Calculated properties

Crystal, Space group, Method, Result
CuSbSn, F-43m, r2SCAN meta-GGA, lowest optical phonon frequency at Γ (imaginary shown as negative) 73.93 cm^-1; heat capacity at constant pressure (300 K) 76.68 J/(mol K); S_298.15 143.67 J/(mol K)
monoclinic Ba₁₂CuPd₅, C2/m, r2SCAN+rVV10, formation energy relative to the convex hull 20 meV atom⁻¹; cohesive energy per atom 3.28 eV/atom; density of states at the Fermi level 0.59 per eV per atom; bare electronic specific heat coefficient γ 25.0 mJ/(mol K²); calculated density 4.57 g/cm^3
hexagonal CrSb₂Zr₆, P6̄2m, PBEsol+DMFT, electronic specific heat coefficient 17.892 mJ/(mol K²)
ZrNi5Pt6, Cmmm, r2SCAN meta-GGA, formation energy relative to the convex hull 71 meV atom⁻¹; cohesive energy per atom 5.63 eV/atom; density of states at the Fermi level 0.85 per eV per atom; bare electronic specific heat coefficient γ 24.1 mJ/(mol K²); calculated density 15.5 g/cm^3; ΔHf (incl. SOC) -0.363 eV/atom
orthorhombic GeSc₄Te₃, Cmmm, r2SCAN meta-GGA, formation energy relative to the convex hull 15 meV atom⁻¹; cohesive energy per atom 4.62 eV/atom; density of states at the Fermi level 0.49 per eV per atom; bare electronic specific heat coefficient γ 9.28 mJ/(mol K²); calculated density 5.39 g/cm^3; ΔHf (incl. SOC) -1.261 eV/atom
rhombohedral Al₂Li₃Pd₃, R3m, r2SCAN meta-GGA, formation energy relative to the convex hull 0.0 meV atom⁻¹; cohesive energy per atom 3.70 eV/atom; density of states at the Fermi level 0.33 per eV per atom; bare electronic specific heat coefficient γ 6.16 mJ/(mol K²); calculated density 5.99 g/cm^3
orthorhombic CoHfNiZr, Amm2, r2SCAN meta-GGA, formation energy relative to the convex hull 70 meV atom⁻¹; cohesive energy per atom 5.72 eV/atom; density of states at the Fermi level 0.71 per eV per atom; bare electronic specific heat coefficient γ 6.72 mJ/(mol K²); calculated density 9.98 g/cm^3; ΔHf (incl. SOC) -0.370 eV/atom
orthorhombic Ag₃Ca₂Zn₄, Fmmm, r2SCAN meta-GGA, formation energy relative to the convex hull 96 meV atom⁻¹; cohesive energy per atom 2.24 eV/atom; density of states at the Fermi level 0.41 per eV per atom; bare electronic specific heat coefficient γ 8.82 mJ/(mol K²); calculated density 6.21 g/cm^3
triclinic Cu₄Pd₇Rh, P1̄, r2SCAN meta-GGA, formation energy relative to the convex hull 55 meV atom⁻¹; cohesive energy per atom 4.17 eV/atom; density of states at the Fermi level 0.92 per eV per atom; bare electronic specific heat coefficient γ 26.2 mJ/(mol K²); calculated density 11.04 g/cm^3
orthorhombic Al₃Ni, Pnma, r2SCAN+DMFT at 600 K with a fixed double counting, relative DMFT spectral weight of the magnetic ions at the poorer gap edge (taken as 0 for no gap or a gap set by a wide band) 0.00 %; electronic heat capacity coefficient by DMFT 2.44 mJ/(mol K²)
orthorhombic As₂Sn₂Ti₅, Cmce, r2SCAN meta-GGA, formation energy relative to the convex hull 80 meV atom⁻¹; cohesive energy per atom 4.63 eV/atom; density of states at the Fermi level 0.41 per eV per atom; bare electronic specific heat coefficient γ 8.73 mJ/(mol K²); calculated density 6.37 g/cm^3; ΔHf (incl. SOC) -0.661 eV/atom
monoclinic Ta₂Te₄V, C2/m, r2SCAN meta-GGA, formation energy relative to the convex hull 34 meV atom⁻¹; cohesive energy per atom 4.69 eV/atom; density of states at the Fermi level 0.52 per eV per atom; bare electronic specific heat coefficient γ 8.61 mJ/(mol K²); calculated density 9.03 g/cm^3; ΔHf (incl. SOC) -0.440 eV/atom
monoclinic GeO₈P₂Zn, C2/m, r2SCAN meta-GGA, vibrational entropy S_vib at T = 50 K 12 J/(mol K); vibrational entropy S_vib at T = 100 K 42 J/(mol K); vibrational entropy S_vib at T = 200 K 114 J/(mol K); vibrational entropy S_vib at T = 298 K 181 J/(mol K); vibrational entropy S_vib at T = 600 K 340 J/(mol K); vibrational entropy S_vib at T = 1000 K 478 J/(mol K)
rhombohedral CaMg₂Pd₄Sc, R3̄m, r2SCAN meta-GGA, formation energy relative to the convex hull 40 meV atom⁻¹; cohesive energy per atom 3.97 eV/atom; density of states at the Fermi level 0.43 per eV per atom; bare electronic specific heat coefficient γ 8.08 mJ/(mol K²); calculated density 6.49 g/cm^3
hexagonal MnNb₂Si₃, P6₃/mmc, r2SCAN meta-GGA, formation energy relative to the convex hull 58 meV atom⁻¹; cohesive energy per atom 5.53 eV/atom; density of states at the Fermi level 0.34 per eV per atom; bare electronic specific heat coefficient γ 4.74 mJ/(mol K²); calculated density 6.72 g/cm^3
tetragonal CCaCuMn, P4/nmm, r2SCAN meta-GGA, formation energy relative to the convex hull 152 meV atom⁻¹; cohesive energy per atom 4.24 eV/atom; density of states at the Fermi level 0.35 per eV per atom; bare electronic specific heat coefficient γ 3.28 mJ/(mol K²); calculated density 4.79 g/cm^3
monoclinic Ag₂F₈Nb, C2/m, r2SCAN+rVV10, formation energy relative to the convex hull 41 meV atom⁻¹; cohesive energy per atom 4.25 eV/atom; density of states at the Fermi level 0.11 per eV per atom; bare electronic specific heat coefficient γ 2.9 mJ/(mol K²); calculated density 4.88 g/cm^3
hexagonal PRuSc, P6̄2m, r2SCAN meta-GGA, formation energy relative to the convex hull 0.0 meV atom⁻¹; cohesive energy per atom 5.86 eV/atom; density of states at the Fermi level 0.30 per eV per atom; bare electronic specific heat coefficient γ 2.10 mJ/(mol K²); calculated density 6.58 g/cm^3
cubic ordered Zr₀.₂₅Ti₀.₇₅, Pm3̄m, DFT (PBEsol), isotropically averaged linear thermal expansion coefficient (TEC) at 300 K 8.486 ppm/K; heat-capacity-weighted average of the mode Grüneisen parameters at 300 K 1.198; heat capacity at constant pressure (300 K) 25.23 J/(mol K); S_298.15 37.16 J/(mol K)
Sc4AuSnN2, P-6m2, r2SCAN meta-GGA, formation energy relative to the convex hull 123 meV atom⁻¹; cohesive energy per atom 5.42 eV/atom; density of states at the Fermi level 0.36 per eV per atom; bare electronic specific heat coefficient γ 6.80 mJ/(mol K²); calculated density 6.63 g/cm^3; ΔHf (incl. SOC) -1.380 eV/atom
rhombohedral Cs₄PuS₈U₃, R3̄m, r2SCAN+rVV10, formation energy relative to the convex hull 0.0 meV atom⁻¹; cohesive energy per atom 4.91 eV/atom; density of states at the Fermi level 0.18 per eV per atom; bare electronic specific heat coefficient γ 6.6 mJ/(mol K²); calculated density 6.03 g/cm^3
tetragonal Mn₃Ti₅, P4/mmm, r2SCAN meta-GGA, formation energy relative to the convex hull 24 meV atom⁻¹; cohesive energy per atom 4.21 eV/atom; density of states at the Fermi level 0.70 per eV per atom; bare electronic specific heat coefficient γ 13.28 mJ/(mol K²); calculated density 5.81 g/cm^3
ScCu3, Pm-3n, r2SCAN meta-GGA, formation energy relative to the convex hull 32 meV atom⁻¹; cohesive energy per atom 4.12 eV/atom; density of states at the Fermi level 0.05 per eV per atom; bare electronic specific heat coefficient γ 0.44 mJ/(mol K²); calculated density 7.07 g/cm^3
Sc4NiC2Bi, P-6m2, r2SCAN meta-GGA, formation energy relative to the convex hull 112 meV atom⁻¹; cohesive energy per atom 5.36 eV/atom; density of states at the Fermi level 0.35 per eV per atom; bare electronic specific heat coefficient γ 6.56 mJ/(mol K²); calculated density 5.77 g/cm^3; ΔHf (incl. SOC) -0.563 eV/atom
monoclinic AuPtSb₂Sr, P2₁/m, r2SCAN meta-GGA, formation energy relative to the convex hull 45 meV atom⁻¹; cohesive energy per atom 3.96 eV/atom; density of states at the Fermi level 0.27 per eV per atom; bare electronic specific heat coefficient γ 3.15 mJ/(mol K²); calculated density 9.83 g/cm^3; ΔHf (incl. SOC) -0.754 eV/atom
rhombohedral C₃Hf₂V₂, R3m, PBEsol+DMFT, electronic specific heat coefficient 12.537 mJ/(mol K²)
tetragonal NaORb, P4/nmm, r2SCAN meta-GGA, vibrational entropy S_vib at T = 50 K 13.5 J/(mol K); vibrational entropy S_vib at T = 100 K 36.0 J/(mol K); vibrational entropy S_vib at T = 200 K 73.5 J/(mol K); vibrational entropy S_vib at T = 298 K 100.2 J/(mol K); vibrational entropy S_vib at T = 600 K 150.3 J/(mol K); vibrational entropy S_vib at T = 1000 K 188.1 J/(mol K)
LiH2F3, Pnma, r2SCAN+rVV10, vibrational entropy S_vib at T = 50 K 4.8 J/(mol K); vibrational entropy S_vib at T = 100 K 23.4 J/(mol K); vibrational entropy S_vib at T = 200 K 63.6 J/(mol K); vibrational entropy S_vib at T = 298 K 96.6 J/(mol K); vibrational entropy S_vib at T = 600 K 169.8 J/(mol K); vibrational entropy S_vib at T = 1000 K 233.4 J/(mol K)
monoclinic Mg₄NiO₅, C2/m, r2SCAN+U, vibrational entropy S_vib at T = 50 K 2 J/(mol K); vibrational entropy S_vib at T = 100 K 17 J/(mol K); vibrational entropy S_vib at T = 200 K 78 J/(mol K); vibrational entropy S_vib at T = 298 K 144 J/(mol K); vibrational entropy S_vib at T = 600 K 292 J/(mol K); vibrational entropy S_vib at T = 1000 K 414 J/(mol K)
Co4SiGe, Pmn21, PBEsol+DMFT, electronic specific heat coefficient 30.864 mJ/(mol K²)
tetragonal AlGa₄La₂LuO₁₂, I4₁/acd, "a learned potential, harmonic, on a structure that the potential relaxed and DFT didn't", "first phononic band gap edge ratio from a machine-learned interatomic potential (upper/lower, 1 when there is no gap) 1; ZPE (MLIP) 68.9 meV atom⁻¹; vibrational contribution to the entropy at T = 298 K (ML potential) 366 J/(mol K)"
ZnScAlS4, Imma, r2SCAN meta-GGA, isochoric molar heat capacity at 50 K 27.3 J/(mol K); isochoric molar heat capacity at 100 K 78.4 J/(mol K); isochoric molar heat capacity at 200 K 135.8 J/(mol K); isochoric molar heat capacity at 298 K 154.7 J/(mol K); isochoric molar heat capacity at 600 K 169.4 J/(mol K); isochoric molar heat capacity at 1000 K 172.9 J/(mol K)